| Crystal | Symmetry | Case | Theory | Remark | Result |
|---|---|---|---|---|---|
| CdSb₂Sr₂ | Cmc2₁ | uniaxial strain ∥ [001]: -1% | HSE06 | - | lowest optical phonon at the zone centre (negative if imaginary) 52.33 cm⁻¹ |
| Mg2Hg2S3Se | P3m1 | - | PBEsol+D3 | - | lowest optical phonon at the zone centre (negative if imaginary) 15.97 cm⁻¹ |
| Cu₅Pt₂Zn | I4/mmm | - | PET-OMAD-S (machine-learned potential) | - | lowest optical phonon at the zone centre (negative if imaginary) 56.58 cm⁻¹ |
| Mo₂PSn | Pmn2₁ | - | PBEsol | - | lowest optical phonon at the zone centre (negative if imaginary) 73.40 cm⁻¹ |
| CuNbTi | P4/nmm | - | PBEsol | - | lowest optical phonon at the zone centre (negative if imaginary) 103.7 cm⁻¹; resistivity from phonons at 300 K (in the basal plane) 19.11 μΩ cm; resistivity from phonons at 300 K (along c) 48.16 μΩ cm; electron-phonon coupling constant λ 0.587; electrons' mean free path at 300 K 3.628 nm |
| Cu₃S₂ | R32 | cell parameters taken from Pd₃S₂ | PBEsol | - | lowest optical phonon at the zone centre (negative if imaginary) 82.79 cm⁻¹ |
| LiNaO₄Te | I4̄ | - | PBEsol+D3 | doubtful: it relaxed to a cell whose proportions differ from the given one's by over 8% | lowest optical phonon at the zone centre (negative if imaginary) 138.5 cm⁻¹ |
| CoPS | Pmn21 | - | PBEsol | - | lowest optical phonon at the zone centre (negative if imaginary) 197.7 cm⁻¹ |
| Al₂FeIr₂NiTi₂ | P4̄m2 | - | HSEsol | - | lowest optical phonon at the zone centre (negative if imaginary) 131.4 cm⁻¹ |
| AlB₄N₅ | R3m | (0001)-plane biaxial strain: -0.5% | r2SCAN | - | lowest optical phonon at the zone centre (negative if imaginary) 183.3 cm⁻¹; mean lattice thermal conductivity at 300 K 210.0 W/(m K); lattice thermal conductivity across the c axis at 300 K 273.3 W/(m K); mean lattice thermal conductivity at 300 K with a single isotope of each element 257.9 W/(m K) |
| ζ′-Au₅Sn | - | uniaxial strain ∥ [0001]: -0.75% | HSE06 | - | lowest optical phonon at the zone centre (negative if imaginary) 40.25 cm⁻¹ |
| CSi5 | I-4m2 | - | PBEsol | metallic, and in good metals electrons carry most of the heat; the lattice part leaves out scattering by electrons, so may be too high | lowest optical phonon at the zone centre (negative if imaginary) 118.8 cm⁻¹; mean lattice thermal conductivity at 300 K 40.00 W/(m K); lattice thermal conductivity across the c axis at 300 K 44.23 W/(m K); mean lattice thermal conductivity at 300 K with a single isotope of each element 41.36 W/(m K) |
| Be2Zn2TeSe3 | Pm | - | r2SCAN | - | lowest optical phonon at the zone centre (negative if imaginary) 55.85 cm⁻¹; mean electronic relative permittivity 6.348; long-wavelength refractive index (mean over directions) 2.519 |
| BaSi6N8O | Imm2 | - | r2SCAN | - | lowest optical phonon at the zone centre (negative if imaginary) 76.08 cm⁻¹; mean electronic relative permittivity 3.974; long-wavelength refractive index (mean over directions) 1.993 |
| Hf₂NbSb | P4/mmm | - | PET-OMat-S (machine-learned potential) | - | lowest optical phonon at the zone centre (negative if imaginary) 94.21 cm⁻¹ |
| Ir₂O₆Sr | P3̄1m | +1.8% shear, axes [112̄0] and [11̄00] | SevenNet-0 (machine-learned potential) | - | lowest optical phonon at the zone centre (negative if imaginary) 90.91 cm⁻¹ |
| Ca3GaO | Pm-3m | -1.6% biaxial strain in the (001) plane | HSEsol | - | lowest optical phonon at the zone centre (negative if imaginary) 116.1 cm⁻¹ |
| Ga2PAs | P3m1 | on the lattice of In2PAs | r2SCAN | - | lowest optical phonon at the zone centre (negative if imaginary) 52.15 cm⁻¹ |
| Al3As2Sb | I-4m2 | at 6 GPa | r2SCAN | - | lowest optical phonon at the zone centre (negative if imaginary) 67.58 cm⁻¹; mean lattice thermal conductivity at 300 K 41.53 W/(m K); lattice thermal conductivity across the c axis at 300 K 46.80 W/(m K); mean lattice thermal conductivity at 300 K with a single isotope of each element 42.12 W/(m K) |
| RbMgZnBO3Br2 | R3 | - | r2SCAN | - | lowest optical phonon at the zone centre (negative if imaginary) 32.65 cm⁻¹; mean electronic relative permittivity 2.413; long-wavelength refractive index (mean over directions) 1.553; birefringence (extraordinary less ordinary index) 0.017 |
| cadmium metaborate (CdB₂O₄) | Cccm | - | r²SCAN+D3(BJ) | - | lowest optical phonon at the zone centre (negative if imaginary) 50.17 cm⁻¹; mean electronic relative permittivity 3.252; long-wavelength refractive index (mean over directions) 1.803 |
| Al₃As₄Ga₂P | Imm2 | at a pressure of 0.5 GPa | PBEsol | - | lowest optical phonon at the zone centre (negative if imaginary) 65.14 cm⁻¹ |
| 15R-carborundum | R3m | uniaxial strain ∥ [112̄0]: +1.6% | PBEsol | - | lowest optical phonon at the zone centre (negative if imaginary) 160.0 cm⁻¹ |
| zinc-blende BeS | F-43m | -1.5% biaxial strain in the (001) plane | r2SCAN | - | lowest optical phonon at the zone centre (negative if imaginary) 569.2 cm⁻¹ |